compound & symmetry & system & functional & result \\
\hline
Y2PdAgGa4 & Amm2 & - & r2SCAN & abs. cross section per particle volume (small sphere in water, 400–700 nm) 15 μm²/μm³; abs. cross section per particle volume (small sphere in water, 700–1350 nm) 4.8 μm²/μm³ \\
triclinic GaOPS3 & P1 & - & r2SCAN & avg. Bader charge (Ga) 1.49 e; avg. Bader charge (P) 2.25 e; avg. Bader charge (O) -1.46 e; avg. Bader charge (S) -0.76 e \\
KAg2AcI6 & R-3 & - & r2SCAN+rVV10 & EFG V_zz (Ac) 2.89 ×10²¹ V/m²; actinium electric field gradient (EFG) asymmetry parameter 0.00; EFG V_zz (I) 20.6 ×10²¹ V/m²; iodine electric field gradient (EFG) asymmetry parameter 0.77; absolute value of the nuclear quadrupole coupling constant of iodine 342 MHz; max. NQR freq. (I) 94.0 MHz \\
InGaZnO4 & P2/m & Sn on In's site next to Zn on Ga's site, an ordered alloy & HSE06 & pairing energy for E_F at the VBM (positive = bound) 0.02 eV; pairing energy for E_F at midgap (positive = bound) 0.32 eV; pairing energy for E_F at the CBM (positive = bound) 0.32 eV; pairing energy for neutral defects (positive = bound) 2.70 eV \\
orthorhombic CaCu5Si2 & Immm & - & r2SCAN & average Bader volume per Ca atom 13.2 Å^3; average Bader volume per Cu atom 14.4 Å^3; average Bader volume per Si atom 16.2 Å^3 \\
tetragonal Ge2SbSn & I41/a & - & r2SCAN+rVV10 & formation energy 0.1 eV atom⁻¹ \\
monoclinic I2OTa & C2/m & temperature: 300 K & r2SCAN+rVV10 & lattice thermal conductivity 13 W/(m·K); k_L (no isotope scattering) 13 W/(m·K); κ_ph with boundary scattering for 100 nm grains 8.8 W/(m·K); thermal diffusivity due to phonons 9.2 mm²/s; C_V per unit volume 1.40 MJ/(m³ K); heat-capacity-weighted relative anharmonic linewidth (% of phonon frequency) 0.95 \\
Bi2Sb3 & Cm & - & r2SCAN+rVV10 & G 22.4 GPa; Young's modulus 56.1 GPa; Poisson's ratio 0.25; mass density 7.95 g/cm^3; bulk modulus B 34.0 GPa; universal anisotropy index A^U 2.6 \\